Q: What does r2SCAN meta-GGA give for Ir5PZr [P4/mmm]?
A: The conventional cell volume (7 atoms) is 105.1 Å³.

Q: What does HSE12 give for Cu2SnZr [Fm-3m]?
A: The unit cell volume (Z = 4) is 263.7 Å³.

Task: estimate the rev-vdW-DF2 result for Al3Ru [P4/nmm].
Answer: unit cell volume 115.8 Å³, number of atoms in the cell 8 and volume per atom 14.47 Å³

Task: estimate the PET-MAD-S 1.6 (machine-learned potential) result for AsBa4BiHg2Sb2 [Pm].
Answer: volume of the conventional unit cell 369.2 Å³ and number of formula units Z 1

Q: What does DFT-LDA give for VRuCoNi [Pmmm]?
A: The unit cell volume (4 atoms) is 44.79 Å³.

Task: estimate the PET-OMat-S (machine-learned potential) result for Sc3Se2Si [C2/c].
Answer: unit cell volume (Z = 4) 494.5 Å³ and volume per atom 20.60 Å³

Task: estimate the r2SCAN meta-GGA result for Sc2Zn [I4/mmm].
Answer: conventional cell volume 125.2 Å³ and number of atoms in the cell 6

Q: What does rev-vdW-DF2 give for AlBNSb [P3m1]?
A: The unit cell volume (12 atoms) is 180.5 Å³.

Q: What does PET-OMat-S (machine-learned potential) give for CoTa8 [I4/mmm]?
A: The unit cell volume (Z = 2) is 312.9 Å³.

Task: estimate the EAM (force field) result for AgFe6Ni [P-6m2].
Answer: volume of the conventional unit cell (Z = 1) 101.6 Å³

Task: estimate the r2SCAN meta-GGA result for Co2Ga4Zr3 [P-6].
Answer: unit-cell volume 144.9 Å³ and number of atoms in the cell 9

Q: What does PET-OMat-S (machine-learned potential) give for GePb3Si6 [R3m]?
A: The unit cell volume (hexagonal axes) is 798.8 Å³, the number of atoms in the cell is 30 and the volume per atom is 26.63 Å³.

Q: What does r2SCAN meta-GGA give for Zr3Sn [Fm-3m]?
A: The unit cell volume (Z = 4) is 353.9 Å³.

Q: What does r²SCAN+rVV10 give for Sc2O(OH)2Br2·H2O [P-1]?
A: The unit-cell volume is 327.8 Å³, the number of formula units Z is 2 and the volume per atom is 13.66 Å³.

Q: What does DFT-LDA give for At2Br [C2]?
A: The unit cell volume (Z = 4) is 472.9 Å³ and the volume per atom is 39.41 Å³.

Task: estimate the r2SCAN meta-GGA result for Mg2Cu3Ge [R-3m].
Answer: unit cell volume (hexagonal axes) 261.5 Å³ and number of formula units Z 3